According to PET-OMat-S (machine-learned potential), CoNiZnSn (P4mm) has a unit-cell volume (4 atoms) of 55.44 Å³ and a volume per atom of 13.86 Å³. At the r2SCAN level, Ba$_{2}$Pt$_{9}$B$_{6}$ (P6/mmm) shows a unit cell volume (Z = 1) of 267.9 Å³. According to vdW-DF3-opt1, ZrTiTe4 (P2/m) has a volume of the unit cell (6 atoms) of 166.2 Å³. According to PBEsol, GeSn3Te3Se (Amm2) has a volume of the unit cell (16 atoms) of 464.5 Å³. According to r2SCAN+SOC, SrAg$_{2}$GaSn (Imm2) has a volume of the conventional unit cell of 235.0 Å³ and a number of atoms in the cell of 10. According to r2SCAN+U, Co2MnSiO6 (P-1) has a conventional cell volume (Z = 4) of 427.6 Å³. According to r2SCAN, Sr7W4O19 (C2/m) has a unit cell volume (Z = 4) of 1586 Å³ and a volume per atom of 13.22 Å³. According to PET-MAD-S 1.6 (machine-learned potential), Mg$_{2}$CdHgS$_{2}$Se$_{2}$ (Pmm2) has a cell volume V of 207.0 Å³ and a number of formula units Z of 1. At the r2SCAN level, HfV$_{3}$C$_{4}$ (C2/m) shows a unit-cell volume (Z = 2) of 157.1 Å³ and a volume per atom of 9.821 Å³. According to PBEsol, BaY$_{2}$Zr (P$\bar{6}$m2) has a cell volume of 127.4 Å³, a number of formula units Z of 1 and a volume per atom of 31.85 Å³. According to PBE, ordered Sn$_{0.25}$Si$_{0.75}$ (R3m) has a cell volume (hexagonal axes, 12 atoms) of 289.6 Å³. According to MACE-MPA-0 (machine-learned potential), SiNbCN (P4/mmm) has a volume of the conventional unit cell (Z = 1) of 42.65 Å³. According to PET-MAD-S 1.6 (machine-learned potential), LuZrZnCd (I4/mmm) has a cell volume V of 340.3 Å³, a number of atoms in the cell of 16 and a volume per atom of 21.27 Å³. According to BLYP, IrGe (P4/nmm) has a volume of the conventional unit cell (Z = 2) of 66.66 Å³. At the SevenNet-0 (machine-learned potential) level, BaFe2Se4 (I4/m) (remark: not the ground state) shows a unit-cell volume of 341.7 Å³ and a number of atoms in the cell of 14. According to r2SCAN+D3(BJ), VNIBr$_{3}$ (P$\bar{1}$) (remark: doubtful: it relaxed to a cell whose proportions differ from the given one's by over 8%) has a conventional cell volume of 348.9 Å³ and a number of formula units Z of 2. At the r2SCAN level, Pt5Cd (Cmmm) shows a unit cell volume (Z = 2) of 190.2 Å³. According to r2SCAN+D3(BJ)-ATM, 2H-TaS2 (P63/mmc) has a cell volume of 118.6 Å³ and a number of atoms in the cell of 6. At the PBEsol level, gamma''-FeN shows a volume of the unit cell (Z = 4) of 73.42 Å³. According to r2SCAN, kagome FeSn has a unit cell volume (6 atoms) of 110.2 Å³. According to r2SCAN, Rb$_{4}$V$_{2}$O$_{7}$ (P$\bar{3}$m1) has a unit cell volume (Z = 1) of 254.5 Å³. At the PBEsol level, CrC$_{4}$ (P4/mnc) shows a unit cell volume (10 atoms) of 91.16 Å³ and a volume per atom of 9.116 Å³. According to PBE0, cubic perovskite CsYbF3 (Pm-3m) has a unit cell volume (5 atoms) of 100.2 Å³. At the PBEsol level, ZrNbVN$_{3}$ (Imm2) shows a conventional cell volume of 124.2 Å³ and a number of formula units Z of 2. At the rVV10 level, TiW$_{2}$Se$_{4}$Te$_{2}$ (P3m1) shows a volume of the unit cell of 214.6 Å³, a number of formula units Z of 1 and a volume per atom of 23.85 Å³. At the PBEsol level, PbSbO$_{2}$F (P2$_{1}$/m) shows a cell volume V of 180.8 Å³ and a number of atoms in the cell of 10. According to r2SCAN, Li$_{2}$PaWO$_{6}$ (P$\bar{1}$) has a conventional cell volume of 117.2 Å³ and a number of atoms in the cell of 10. According to HSE06, Lu$_{2}$SbBi (R$\bar{3}$m) has a volume of the unit cell (hexagonal axes) of 349.7 Å³ and a number of formula units Z of 3. At the LDA level, In3Ga (I4/mmm) shows a unit-cell volume (8 atoms) of 182.4 Å³ and a volume per atom of 22.80 Å³. According to AM05, Ag$_{9}$InSnBi (P3m1) has a unit-cell volume (Z = 1) of 226.0 Å³ and a volume per atom of 18.83 Å³. According to PET-MAD-S 1.6 (machine-learned potential), Ba$_{2}$BiTaO$_{6}$ (R$\bar{3}$) has a cell volume V (hexagonal axes) of 472.5 Å³, a number of atoms in the cell of 30 and a volume per atom of 15.75 Å³. At the PBEsol level, ordered InAs$_{0.5}$Sb$_{0.5}$ (P3m1) shows a cell volume V of 376.4 Å³ and a number of atoms in the cell of 12.